Computed values

- Sn5Te7 in P-3m1: r²SCAN+rVV10 (remark: metallic, and in good metals electrons carry most of the heat) compressional wave velocity 2.58 km s⁻¹, minimum lattice contribution to the thermal conductivity 0.26 W m-1 K-1